Computed values

H4SnNCl3 (R3, No. 146) was studied in r²SCAN, where its unit-cell volume (hexagonal axes) equals 547.7 Å³, its number of atoms in the cell equals 27 and its volume per atom equals 20.28 Å³.

Within BEEF-vdW, Rh2In3Sn (Fmm2, No. 42) is found to have a cell volume V of 499.0 Å³, a number of formula units Z of 4 and a volume per atom of 20.79 Å³.

Within r²SCAN, Mn2C (I4/mcm, No. 140) is found to have a unit cell volume of 113.2 Å³ and a number of atoms in the cell of 12.

Within r²SCAN, BaW2O7 (P21/c, No. 14) is found to have a unit cell volume of 587.6 Å³ and a number of atoms in the cell of 40.

Within GGA-PBEsol, MgSnSe3 (R-3, No. 148) is found to have a volume of the unit cell (hexagonal axes, Z = 6) of 729.5 Å³.

Within r²SCAN, Hf9N8Te8 (Pmm2, No. 25) is found to have a volume of the unit cell (25 atoms) of 566.0 Å³ and a volume per atom of 22.64 Å³.

Within r²SCAN, YCoGa3 (Pnma, No. 62) is found to have a cell volume V of 342.0 Å³ and a number of formula units Z of 4.

Na2TlAsSe4 (I-42m, No. 121) was studied in GGA-PBEsol, where its unit cell volume (16 atoms) equals 448.8 Å³ and its volume per atom equals 28.05 Å³.